Simulation summary

* cuprite (Cu2O): GGA-PBEsol cell volume (Z = 2) 75.28 Å³
* BaMgAl3 (I-4m2): r²SCAN cell volume V 252.1 Å³, number of atoms in the cell 10
* Ba3Pd2Bi2S (R-3m): r²SCAN unit cell volume (hexagonal axes, Z = 3) 777.4 Å³, volume per atom 32.39 Å³
* trigonal CaCo2As2 (P-3m1, trigonal): GGA-PBEsol cell volume V (5 atoms) 85.07 Å³, volume per atom 17.01 Å³